Compound; Space group; Method; Remark; Result
Lu2Fe4GeSiC2; Amm2; r²SCAN; -; magnetic moment 0.00 μB/formula unit
hexagonal Y2CoMnO6; #187; GGA-PBE; another spin order may be lower; total spin moment per formula unit 5.68 μB
monoclinic CuMn2AsSe4; #8; GGA-PBEsol; -; net moment 0.00 μB/formula unit
orthorhombic chromium antimonate; #33; r2SCAN+U; -; magnetic moment per formula unit 0.00 μB
NaNb3N4; P-3m1; r²SCAN; -; net moment per formula unit 0.00 μB
tetragonal LiAlGeTe4; #82; r2SCAN+rVV10; -; magnetic moment per formula unit 0.00 μB
tetragonal CaNiO2; #123; PBEsol+SOC; doubtful; magnetic moment 0.48 μB per formula unit
AlTiNS2; Cm; r2SCAN+rVV10; -; magnetic moment per formula unit 0.00 μB
monoclinic SrCa3V4O12; #6; r2SCAN+U; -; M_tot 0.00 μB per formula unit
tetragonal Mg2HgZnSe4; #121; r2SCAN+rVV10; -; total magnetic moment 0.00 μB/formula unit
tetragonal Ga4S; #87; r2SCAN+rVV10; -; M_tot 0.00 μB per formula unit
cubic HfBe; #221; GGA-PBE; -; total spin moment 0.00 μB/formula unit
orthorhombic RbNp2Cl7; #65; r2SCAN+rVV10; -; magnetic moment 8.0 μB/formula unit
monoclinic KHf2TiN4; #6; GGA-PBEsol; -; total spin moment per formula unit 0.00 μB
Lu3MnO6; Cmc21; PBE+U; -; magnetic moment 0.00 μB/formula unit
tetragonal TiCo4Ga3; #139; r²SCAN; -; magnetic moment per formula unit 0.00 μB
Ti2Mn2NiRuAl2; P-4m2; GGA-PBEsol; another spin order may be lower; net moment 2.46 μB/formula unit
monoclinic potassium hexabromoiridate(IV); #12; r2SCAN+rVV10; -; total spin moment 1.00 μB per formula unit
orthorhombic platinum manganese; #38; GGA-PBEsol; not the ground state; M_tot 3.87 μB per formula unit
Ni5GaAl2; Cmmm; r²SCAN; -; total spin moment 0.00 μB/formula unit
tetragonal K2ZnSn2Se6; #130; r2SCAN+rVV10; -; total spin moment 0.00 μB/formula unit
orthorhombic TaMnIr2; #47; r²SCAN; not the ground state; M_tot 0.44 μB per formula unit
monoclinic CoCuAuAgSn4; #8; HISS; another spin order may be lower; magnetic moment 1.37 μB/formula unit
trigonal YV2O6; #162; DFT-LDA; another spin order may be lower; magnetic moment 1.00 μB per formula unit